Simulation summary

crystal; space group; theory; result; experimental value
GdMg2Pd; Cmcm; PBE; "ρ 5.73 g/cm³; E_hull (compound itself excluded from the hull) -17 meV/atom; atomization energy per atom 3.12 eV/atom; DOS(E_F) 0.60 per eV per atom"; -
orthorhombic GaAl₃O₆; No. 33; r2SCAN; "ρ 4.45 g/cm³; E_hull (compound itself excluded from the hull) 22 meV/atom; atomization energy per atom 6.04 eV/atom"; -
orthorhombic potassium aluminum hydroxycarbonate; No. 63; HSE06; net magnetization 0.00 μ_B/atom; -
Li3AlN2; Ibam; r2SCAN; "ρ 2.27 g/cm³; E_hull (compound itself excluded from the hull) 51 meV/atom; atomization energy per atom 3.93 eV/atom"; Li3AlN2 (cubic, Ia-3): density 2.33 g/cm³ (experimental)
trigonal HfNbSi; No. 156; PBEsol; electrical resistivity at 300 K 28.7 uOhm cm; -
rhombohedral Ca₃ZnMnO₆; No. 167; r²SCAN+U; volume per atom 11.6 Å3/atom; -
tetragonal LaPdPb₂; No. 123; LDA (VWN); DOS within ~0.4 eV of E_F 0.622 states/eV per atom; -
orthorhombic CrO₂Cl₂; No. 43; PBE; "ρ 1.65 g/cm³; E_hull (compound itself excluded from the hull) -62 meV/atom; atomization energy per atom 3.93 eV/atom"; -